DFT-PBEsol gives CeB3C3 (R3m) a unit-cell volume (hexagonal axes, Z = 3) of 197.6 Å³ and a volume per atom of 9.411 Å³.

r2SCAN+U predicts that Cs2SrV3F12 (C2/m) has a cell volume (36 atoms) of 600.1 Å³ and a volume per atom of 16.67 Å³.

DFT-PBE gives HfZr3Se8 (Pmmm) a unit cell volume of 283.6 Å³, a number of formula units Z of 1 and a volume per atom of 23.63 Å³.

DFT (LDA) gives YNaSTe (Cmmm) a volume of the unit cell of 398.4 Å³ and a number of atoms in the cell of 16.

sX-LDA gives stannite Ag2ZnSiSe4 a conventional cell volume (16 atoms) of 377.3 Å³.

r2SCAN+rVV10 predicts that Pb2HfO6 (P4_2/mnm) has a cell volume (Z = 2) of 241.9 Å³ and a volume per atom of 13.44 Å³.

r2SCAN+rVV10 predicts that RbOsH2Br8 (P-1) has a unit cell volume (Z = 1) of 325.9 Å³ and a volume per atom of 27.16 Å³.

DFT-r2SCAN predicts that CaCdSn2O6 (R3) has a volume of the unit cell (hexagonal axes, Z = 3) of 399.0 Å³.

rigid-ion Morse (force field) gives ordered Sn0.75Ge0.25O2 (Pmm2) a unit cell volume (24 atoms) of 271.5 Å³ and a volume per atom of 11.31 Å³.

DFT-PBEsol gives Ti2NbMoN2 (Imm2) a cell volume (Z = 2) of 150.1 Å³.

r2SCAN+rVV10 predicts that CsTl4Br5 (Immm) has a volume of the conventional unit cell of 759.6 Å³ and a number of formula units Z of 2.

r2SCAN+rVV10 gives GdClF (R3m) a cell volume (hexagonal axes) of 183.8 Å³ and a number of atoms in the cell of 9.

r2SCAN+rVV10 gives ordered K2Cd0.5Zn0.5Pb (C2/m) a unit cell volume of 583.0 Å³ and a number of atoms in the cell of 16.

MACE-MPA-0 (machine-learned potential) predicts that AgAlSnTe4 (I-4) has a unit cell volume of 486.3 Å³ and a number of formula units Z of 2.

DFT-r2SCAN predicts that NbW3Co8 (P-4m2) has a unit cell volume of 149.9 Å³, a number of formula units Z of 1 and a volume per atom of 12.50 Å³.

AM05 predicts that rock-salt TiC (Fm-3m) has a cell volume of 79.29 Å³ and a number of formula units Z of 4.